crystal; symmetry; theory; remark; result
Ni₄TeSe₃; Pmm2; DFT (r2SCAN); -; "unit cell volume 135.4 Å³; number of formula units Z 1; volume per atom 16.93 Å³"
AgPt₈Pd₂; C2/m; PET-OMat-S (machine-learned potential); -; "volume of the conventional unit cell 344.4 Å³; number of formula units Z 2"
NiCoFe₄; Pm; PET-OMat-S (machine-learned potential); -; "volume of the conventional unit cell 68.66 Å³; number of atoms in the cell 6"
potassium cadmium trichloride; Pnma; DFT (PBE); -; "cell volume 547.8 Å³; number of atoms in the cell 20"
nickel germanate; Fd-3m; MACE-MPA-0 (machine-learned potential); -; "unit-cell volume (56 atoms) 580.2 Å³; volume per atom 10.36 Å³"
TlCl; Fm-3m; hybrid DFT (HSE06); -; "conventional cell volume 276.2 Å³; number of formula units Z 4; volume per atom 34.52 Å³"
AlAgSeS; P3m1; r²SCAN+rVV10; -; conventional cell volume (Z = 1) 78.36 Å³
indium monotelluride; Pnnm; DFT (PBEsol); -; "cell volume (4 atoms) 116.3 Å³; volume per atom 29.08 Å³"
AgRh₂MgB; P4/mmm; SCAN; -; "volume of the conventional unit cell 70.51 Å³; number of formula units Z 1"
ScSI; Pmmn; LAK; -; "volume of the unit cell 187.1 Å³; number of atoms in the cell 6; volume per atom 31.18 Å³"
PbGeSi4C4Sn2; Cm; DFT (PBE); -; "unit cell volume 430.1 Å³; number of formula units Z 2"
t-zirconium dioxide; -; PET-OMAD-S (machine-learned potential); -; conventional cell volume (Z = 2) 66.49 Å³
Al₁₀MgO₁₆; Cm; DFT (r2SCAN); -; "cell volume 502.2 Å³; number of formula units Z 2"
hafnium monocarbide; P3m1; optB88-vdW; -; "conventional cell volume (6 atoms) 86.81 Å³; volume per atom 14.47 Å³"
Al₇Li₅H₄; R-3m; r²SCAN+rVV10; -; "unit-cell volume (hexagonal axes) 577.0 Å³; number of formula units Z 3"
As₈S₉Cl₂; P1; r²SCAN+rVV10; -; cell volume V (19 atoms) 506.0 Å³
RuCoCaGe₂; I-4m2; optB86b-vdW; -; volume of the conventional unit cell (Z = 2) 172.2 Å³
pyrophanite (manganese(II) titanate); -; DFT (PBE); -; "cell volume V (hexagonal axes, 30 atoms) 328.1 Å³; volume per atom 10.94 Å³"
InPtLi₂; F-43m; DFT (PBEsol); -; "unit cell volume 248.8 Å³; number of formula units Z 4"
CuZnMg; Imma; PBE+D3(BJ); -; "unit cell volume 177.0 Å³; number of atoms in the cell 12"
Bi₂Mn₂Sr; P-3m1; DFT (r2SCAN); -; "cell volume 150.6 Å³; number of atoms in the cell 5"
Si₅O₆N₄H₄; I-4; r²SCAN+rVV10; -; "cell volume (Z = 2) 618.6 Å³; volume per atom 16.28 Å³"
MnGa2Se4; I-4; r²SCAN+rVV10; -; "cell volume 344.8 Å³; number of atoms in the cell 14; volume per atom 24.63 Å³"
Hf2CSi; Pmmn; DFT (r2SCAN); doubtful; unit-cell volume (8 atoms) 125.0 Å³
TaRu3; Pm-3m; DFT (PBEsol); -; "unit-cell volume 57.27 Å³; number of formula units Z 1"
SnCdAsP; I2₁2₁2₁; r²SCAN+rVV10; -; "cell volume V 424.6 Å³; number of atoms in the cell 16"
GaPO4; I-4; DFT (r2SCAN); -; "unit-cell volume (12 atoms) 178.4 Å³; volume per atom 14.87 Å³"
AgAlS₂O₈; C2/m; r²SCAN+rVV10; -; "unit cell volume 280.6 Å³; number of atoms in the cell 24"
FeBaO₃; R3m; DFT (r2SCAN); -; unit-cell volume (hexagonal axes, Z = 12) 780.6 Å³
Zr₅Ge₂Si; I4/mcm; DFT (r2SCAN); -; cell volume V (32 atoms) 619.5 Å³
ScMg₂SbO₆; R3; LAK; -; "conventional cell volume (hexagonal axes, Z = 3) 332.4 Å³; volume per atom 11.08 Å³"
CuGeSiP₃; Cm; PET-OMat-S (machine-learned potential); -; unit cell volume (24 atoms) 454.2 Å³